Simulation summary

Task: estimate the PET-OMAD-S (machine-learned potential) result for monoclinic YIn4GaN6 in C2/m.
Answer: volume of the unit cell (24 atoms) 297.7 Å³ and volume per atom 12.40 Å³

Task: estimate the r2SCAN+D3(BJ) result for hexagonal TaW3Se8 in P-6m2.
Answer: volume of the unit cell (12 atoms) 251.0 Å³

Task: estimate the PBEsol result for monoclinic Ca5LaN4 in C2/m.
Answer: volume of the conventional unit cell (20 atoms) 399.4 Å³

Task: estimate the SevenNet-0 (machine-learned potential) result for monoclinic In2GaAlO6 in Cm.
Answer: unit cell volume 246.6 Å³ and number of formula units Z 2

Task: estimate the r²SCAN result for Cs2LuF5 in C2/m.
Answer: unit cell volume 665.0 Å³ and number of atoms in the cell 32

Q: What does PBEsol give for Co3Cu4 in Imm2?
A: The cell volume V (14 atoms) is 152.9 Å³.

Task: estimate the LDA result for SiGe7 in Amm2.
Answer: cell volume 344.0 Å³ and number of formula units Z 2

Q: What does rSCAN give for fluorite TiO2 in Fm-3m?
A: The unit-cell volume is 110.2 Å³ and the number of formula units Z is 4.

Q: What does PBEsol give for monoclinic Bi2ScAlO6 in C2/m?
A: The unit cell volume (Z = 2) is 248.2 Å³.

Q: What does LDA give for tetragonal ZnGeP2 in P-4m2?
A: The unit cell volume (Z = 1) is 77.49 Å³ and the volume per atom is 19.37 Å³.

Q: What does PBEsol give for cubic LiSc3O3N in Pm-3m?
A: The unit cell volume (Z = 1) is 82.40 Å³.

Task: estimate the r2SCAN+D3(BJ)-ATM result for monoclinic Y3Lu5O4 in C2.
Answer: cell volume V (24 atoms) 450.2 Å³

Q: What does rev-vdW-DF2 give for t-Na3PS4?
A: The unit cell volume (Z = 2) is 337.4 Å³.

Q: What does r2SCAN+rVV10 give for trigonal CsLiPbCl6 in P312?
A: The unit cell volume (9 atoms) is 290.4 Å³.

Q: What does vdW-DF-cx give for trigonal CaCd2P2 in P-3m1?
A: The unit-cell volume is 110.1 Å³ and the number of atoms in the cell is 5.

Task: estimate the r²SCAN result for Pa2O2Se in P-3m1.
Answer: unit cell volume 89.55 Å³, number of atoms in the cell 5 and volume per atom 17.91 Å³

Q: What does MACE-MPA-0 (machine-learned potential) give for orthorhombic Fe3CoPd4Ni4 in Pmm2?
A: The volume of the unit cell is 154.8 Å³ and the number of atoms in the cell is 12.

Task: estimate the r2SCAN+D3(BJ)+SOC result for tetragonal MoRh2Al in P4/mmm.
Answer: cell volume (Z = 1) 54.67 Å³

Task: estimate the r2SCAN+rVV10 result for monoclinic Sr2Pd2In in C2/c.
Answer: cell volume 504.6 Å³ and number of formula units Z 4

Q: What does r²SCAN give for monoclinic Nb4Mo2C3As3 in C2/c?
A: The cell volume (48 atoms) is 672.5 Å³ and the volume per atom is 14.01 Å³.

Task: estimate the HSE06 result for pyroxene CaZnGe2O6.
Answer: unit cell volume 483.4 Å³ and number of atoms in the cell 40

Q: What does PBE give for orthorhombic HfTaV2Si4 in Pmmm?
A: The unit cell volume is 119.5 Å³ and the number of formula units Z is 1.

Q: What does r²SCAN give for Ca2InN in R-3m?
A: The unit cell volume (hexagonal axes, Z = 3) is 274.9 Å³ and the volume per atom is 22.91 Å³.

Q: What does r²SCAN give for orthorhombic ZrCr2B4 in Immm?
A: The cell volume V is 128.9 Å³ and the number of formula units Z is 2.

Q: What does PBEsol give for PtRu3Al4 in P4/mmm?
A: The unit cell volume (Z = 1) is 107.2 Å³ and the volume per atom is 13.39 Å³.

Q: What does r2SCAN+rVV10 give for monoclinic La4Y11S22 in C2/m?
A: The unit-cell volume is 1780 Å³ and the number of formula units Z is 2.

Q: What does SOGGA give for orthorhombic MgWRh2 in Cmmm?
A: The unit cell volume (8 atoms) is 116.4 Å³.

Q: What does PBE give for β-Si3N4 in P63/m?
A: The unit cell volume is 148.8 Å³, the number of atoms in the cell is 14 and the volume per atom is 10.63 Å³.

Task: estimate the PET-OMat-S (machine-learned potential) result for orthorhombic MnFeCo2B2 in Fmm2.
Answer: unit cell volume 211.1 Å³, number of formula units Z 4 and volume per atom 8.794 Å³

Task: estimate the r2SCAN+U result for trigonal BaMnFe4O8 in P-31m.
Answer: volume of the conventional unit cell 182.3 Å³ and number of atoms in the cell 14

Q: What does r2SCAN+rVV10 give for tetragonal Zn3TeI4 in I-4m2?
A: The conventional cell volume is 546.6 Å³ and the number of formula units Z is 2.

Q: What does r²SCAN give for orthorhombic RbTaB2O6 in Pmn21?
A: The unit-cell volume is 279.6 Å³ and the number of atoms in the cell is 20.